Simulation summary

Ca4In3Si [Pmm2]; r2SCAN; resistivity × MFP, worst axis: 87.3 ×10⁻¹⁶ Ω m²
MoTmO$_{4}$Cl [C2/m]; r2SCAN; unsigned quadrupole coupling constant (QCC) of Cl: 8.39 MHz; position of the highest-frequency peak in the chlorine NQR spectrum: 4.34 MHz
AlTi$_{2}$ [P6$_{3}$/mmc]; r2SCAN (remark: the crystal is unstable); energy released on H$_{2}$ uptake: 1.74 eV per molecule
RhReTi$_{2}$ [Fm$\bar{3}$m]; r2SCAN; rigidity modulus: 113 GPa; Young modulus: 291 GPa
Sn$_{2}$Mg$_{2}$AsP$_{3}$ [C2]; r2SCAN+rVV10; density of states effective mass for electrons: 0.16 m0; effective conduction band density of states (300 K): 1.5e+18 per cm³; CB1–CB2 separation: 0.21 eV; hole eff. mass: 0.57 m0; density of states effective mass of holes: 0.74 m0; effective DOS N$_{v}$ (T = 300 K): 1.6e+19 per cm³
V$_{2}$TlCsO$_{6}$ [C2/c]; r2SCAN; electric field gradient V$_{zz}$ at V: -4.05 ×10²¹ V/m²; V quadrupolar asymmetry parameter η$_{Q}$: 0.69; unsigned quadrupole coupling constant (QCC) of V: 5.09 MHz; position of the highest-frequency peak in the vanadium NQR spectrum: 1.04 MHz
CoSi$_{2}$/3C-SiC (110); r2SCAN with HSE06 band edges (remark: this method failed its lab check); Schottky barrier to the conduction band: 0.53 eV; Schottky barrier to the valence band: 1.69 eV; vs measured: CoSi2 on SiC: Schottky barrier for electrons 1.05 eV (n-type, lightly doped), Schottky barrier for holes 1.9 eV (p-type, lightly doped)
Cr/BP (110); r2SCAN; interfacial energy γ: 2.19 J/m2